Calculated properties

## K5Pr4Si4O16F (space group I-4)
r²SCAN results
B/G ratio: 2.19
longitudinal sound velocity v_L: 5.93 km s⁻¹
transverse sound velocity: 3.16 km s⁻¹
Debye sound velocity v_D: 3.53 km s⁻¹
Debye temperature: 435 K
κ_min: 1.2 W/(m K)

## RuCoNiAl₃ (space group #99), -1% biaxial strain in the (110) plane
GGA-PBEsol results
lowest zone-center optical phonon frequency (negative if imaginary): 138.5 1/cm